Sc2NS (P63/mmc) | r²SCAN | atomic volume 14.3 Å^3/atom
YCrMoN4 (P4122, no. 91) | r²SCAN | magnetization M 0.00 Bohr magnetons per atom
cubic double perovskite Ba2MgWO6 | r²SCAN | barium 5p occupation number per atom 5.9 | DOS-weighted average of E − E_VBM over occupied Ba 5p states -10.23 eV | tungsten 5d occupation number per atom 3.1 | DOS-weighted average of E − E_VBM over occupied W 5d states -3.89 eV | oxygen 2p occupation number per atom 5.2 | DOS-weighted average of E − E_VBM over occupied O 2p states -1.95 eV
HfMoCr (Imma) | r²SCAN | size of the Mo NMR quadrupolar coupling C_Q 2.67 MHz | position of the highest-frequency peak in the molybdenum NQR spectrum 0.762 MHz | main component V_zz of the EFG tensor at Cr 1.99 ×10²¹ V/m² | EFG asymmetry parameter η at the Cr site 0.59 | size of the Cr NMR quadrupolar coupling C_Q 7.20 MHz | position of the highest-frequency peak in the chromium NQR spectrum 3.81 MHz
CsKAuP (Ama2) | DFT-LDA (remark: doubtful) | electron band mass 0.62 m0
AgMg2GaS4 (Pmn21) | r²SCAN | ΔH_f -1.14 eV per atom
BaLaNaS3 (Cmcm) | HSE | ΔH_f -2.01 eV per atom
Ag3FePd3O8 (C2/m) | r2SCAN+U | ρλ figure of merit along the worst transport axis 524 ×10⁻¹⁶ Ω m²
Ga4Al3P3Sb4 (R3m, no. 160), (0001) in-plane biaxial strain of -0.8% | GGA-PBEsol | atomic volume 24.8 Å^3/atom
W4Re8Al8Si15Bi4Sb (I4/mmm) | r²SCAN | calculated energy gap 0.00 eV
BaCu3SbO5 (Immm, no. 71) | r²SCAN | magnetization M 0.00 Bohr magnetons per atom
BaMg4Zn4 (P42/nmc) | r²SCAN | modulus of rigidity 11.1 GPa | Young's modulus (Y) 30.5 GPa | Poisson's ratio (μ) 0.37 | D_calc 4.00 g/cm3 | bulk modulus 40.5 GPa
LaBiO3 (R-3), carriers: electrons | PBEsol, with HSE06's band energies | electron mobility along the highest-mobility axis (full matrix elements) 24 cm²/Vs | ab-plane electron mobility μ_e for tetragonal, trigonal or hexagonal symmetry 24 cm²/Vs | c-axis electron mobility 22 cm²/Vs | n-type weighted mobility μ_n(m_d*/m_0)^(3/2) 70 cm²/Vs | electron momentum scattering time 11 fs | magnitude of the Seebeck coefficient at an electron concentration of 10¹⁸ cm⁻³ in that model 540 μV K⁻¹
SrFeC (P4/nmm, no. 129) | r2SCAN+rVV10 | largest sphere-integrated spin magnetisation 1.49 μB
CaCoAgGe (P4/nmm) | r²SCAN | size of the Ge NMR quadrupolar coupling C_Q 16.2 MHz | position of the highest-frequency peak in the germanium NQR spectrum 2.70 MHz
MgVRuRh (F-43m, no. 216) | r²SCAN | unscreened intraband plasma energy 1.62 eV | lowest plasmon frequency 8.90 eV | solar-weighted absorptance of an optically thick sample 37 % | daylight transmittance of a 10 nm film 10 % | average interband dielectric loss factor ε″ over the 800–2500 nm band 45
ordered Cd0.5Zn0.5O (Pmn21, no. 31) | HSE06 + spin-orbit coupling | a-axis electrical conductivity per relaxation time σ/τ of the undoped material at 900 K 0.00098 ×10¹⁸ per Ω m s | undoped electrical conductivity over relaxation time along the b axis at 900 K 0.0011 ×10¹⁸ per Ω m s | undoped electrical conductivity over relaxation time along the c axis at 900 K 0.0010 ×10¹⁸ per Ω m s
a-Al0.7Ta0.3O1.8/GaN gate stack | dielectric-dependent PBE0 (remark: a learned potential made the glass) | calculated band gap of the dielectric 6.643 eV
GeNF (Cmc21, no. 36) | r2SCAN and r2SCAN+rVV10 | largest electro-optic tensor element r_ij 3.31 pm/V | maximum n³r 23.6 pm/V | highest n³r normalized by the relative permittivity in the field direction 2.96 pm/V
Ca3Cd2Tl (Cmmm) | r²SCAN | C_abs/V of a small sphere in water (400–700 nm) 31 μm²/μm³ | C_abs/V of a small sphere in water (700–1350 nm) 6.9 μm²/μm³
AgZnInSeS2 (P1) | r²SCAN | atomic volume 23.8 Å^3/atom
ScZrN (P3m1, no. 156) | r²SCAN | size of the Zr NMR quadrupolar coupling C_Q 15.2 MHz | position of the highest-frequency peak in the zirconium NQR spectrum 4.55 MHz | main component V_zz of the EFG tensor at N -0.14 ×10²¹ V/m² | EFG asymmetry parameter η at the N site 0.00 | size of the N NMR quadrupolar coupling C_Q 0.071 MHz | position of the highest-frequency peak in the nitrogen NQR spectrum 0.053 MHz
CuZn4(TeO3)4Cl2 (P-1) | r²SCAN | energy above the hull (EAH) 0.0 meV atom⁻¹ | atomization energy per atom 3.69 eV per atom | D_calc 4.87 g/cm3 | formation energy with SOC -1.268 eV per atom
HfNiSiAs (P4/nmm, no. 129) | MACE-MPA-0 (machine-learned potential) | lowest Γ-point phonon frequency excluding acoustic modes (imaginary reported as negative) 80.86 cm⁻¹